Simulation summary

Q: What does r²SCAN give for BaFSe (C2/m)?
A: The formation energy is -2.91 eV per atom.

Task: estimate the PBEsol result for ClLuMoO₄ (P1̄) (-1% biaxial strain in the (001) plane).
Answer: volume 16.4 Å³ per atom

Task: estimate the r2SCAN+U result for K2CoV2O7 (P-421m).
Answer: other spins edge below the valence band top 0.32 eV and other spins edge above the conduction band bottom 0.07 eV

Q: What does r²SCAN give for Ag₂GeMnS₄ (I4̄)?
A: The formation energy is -0.52 eV per atom.